[HSEsol] SiRu₂O₆ [P-31m]: unit cell volume (9 atoms) = 79.52 Å³
[r²SCAN] Ca₂Pt₃Sn₅ [Pnma]: unit cell volume = 880.8 Å³, number of atoms in the cell = 40